[HSE] TiCoNiCu (Pmmm): mean density of states in a window of roughly ±0.2 eV centred on E_F = 0.142 states/eV per atom, isotropic shear modulus μ (Hill approximation) = 91.72 GPa, polycrystalline Young's modulus (Hill) = 238.6 GPa, polycrystalline Poisson's ratio ν (Hill average) = 0.301, longitudinal sound speed in the polycrystalline material = 6.255 km s⁻¹, transverse wave speed c_T in a polycrystalline solid = 3.339 km s⁻¹